{"compound": "Fe2YSi2", "space_group": "I4/mmm, #139", "method": "r²SCAN", "volume of the unit cell [Å³]": 156.0, "number of atoms in the cell": 10, "volume per atom [Å³]": 15.60}
{"compound": "GeSi2C3", "space_group": "Cm", "method": "PBEsol", "volume of the unit cell (24 atoms) [Å³]": 304.8}
{"compound": "C16Cl8N2", "space_group": "P-1, #2", "method": "r2SCAN+D3(BJ)", "volume of the unit cell (26 atoms) [Å³]": 411.9}
{"compound": "SnLaLiTe", "space_group": "P4/nmm, #129", "method": "PBE", "volume of the unit cell [Å³]": 217.8, "number of formula units Z": 2}
{"compound": "Ga3In2P2As3", "space_group": "Imm2, #44", "method": "HSE06", "volume of the unit cell (20 atoms) [Å³]": 479.6, "volume per atom [Å³]": 23.98}
{"compound": "Zn4CuNiLa2", "space_group": "Amm2, #38", "method": "r²SCAN", "volume of the unit cell (16 atoms) [Å³]": 299.2, "volume per atom [Å³]": 18.70}
{"compound": "ordered Cd0.5Hg0.5O", "space_group": "P4/mmm, #123", "method": "PBEsol", "volume of the unit cell [Å³]": 54.67, "number of atoms in the cell": 4, "volume per atom [Å³]": 13.67}
{"compound": "MoBa3N3", "space_group": "P63/m, #176", "method": "HSE06", "volume of the unit cell [Å³]": 344.0, "number of formula units Z": 2}
{"compound": "TaFe3Sr3Si2O14", "space_group": "P321, #150", "method": "r2SCAN+U", "volume of the unit cell (Z = 1) [Å³]": 308.9, "volume per atom [Å³]": 13.43}
{"compound": "In2Ca2SrAs4", "space_group": "C2/m, #12", "method": "HSE06", "volume of the unit cell [Å³]": 527.2, "number of formula units Z": 2, "volume per atom [Å³]": 29.29}
{"compound": "Pd2ZrIn", "space_group": "Fm-3m", "method": "r2SCANh", "volume of the unit cell (Z = 4) [Å³]": 283.4}
{"compound": "AgInO", "space_group": "P-42m, #111", "method": "r²SCAN", "volume of the unit cell [Å³]": 241.6, "number of formula units Z": 4}
{"compound": "NaN2", "space_group": "P4/mmm, #123", "method": "r²SCAN", "volume of the unit cell (3 atoms) [Å³]": 37.92}
{"compound": "ordered Ge0.25Si0.75", "space_group": "P-3m1, #164", "method": "SCAN", "volume of the unit cell (8 atoms) [Å³]": 165.0, "volume per atom [Å³]": 20.63}
{"compound": "Ag2Ga2SSe3", "space_group": "C2", "method": "HSE06", "volume of the unit cell [Å³]": 387.7, "number of atoms in the cell": 16}
{"compound": "Sn8Nb3Ta", "space_group": "P422, #89", "method": "PET-OMat-S (machine-learned potential)", "volume of the unit cell [Å³]": 274.6, "number of formula units Z": 1, "volume per atom [Å³]": 22.88}
{"compound": "ScLiC", "space_group": "F-43m, #216", "method": "PET-OMAD-S+D3(BJ) (machine-learned potential)", "volume of the unit cell (12 atoms) [Å³]": 142.6, "volume per atom [Å³]": 11.88}
{"compound": "Au2Zn2O3", "space_group": "I41/amd, #141", "method": "r²SCAN", "volume of the unit cell (Z = 4) [Å³]": 393.1}
{"compound": "Cs2ClBr", "space_group": "R-3m, #166", "method": "PET-MAD-S 1.6+D3(BJ) (machine-learned potential)", "volume of the unit cell (hexagonal axes) [Å³]": 534.0, "number of formula units Z": 3}
{"compound": "BiRuNb", "space_group": "F-43m, #216", "method": "PBEsol", "volume of the unit cell (Z = 4) [Å³]": 242.2}
{"compound": "ordered Hf0.5Zr0.5O2", "space_group": "P21/m, #11", "method": "PBEsol", "volume of the unit cell [Å³]": 138.6, "number of atoms in the cell": 12}
{"compound": "Al2NP", "space_group": "P3m1, #156", "method": "LDA", "volume of the unit cell (Z = 1) [Å³]": 58.33}
{"compound": "MoCoCa2O6", "space_group": "I4/m, #87", "method": "SevenNet-0 (machine-learned potential)", "volume of the unit cell (20 atoms) [Å³]": 240.5}
{"compound": "Cd3Hg3Be5ZnS12", "space_group": "P31m", "method": "r²SCAN", "volume of the unit cell [Å³]": 482.9, "number of atoms in the cell": 24, "volume per atom [Å³]": 20.12}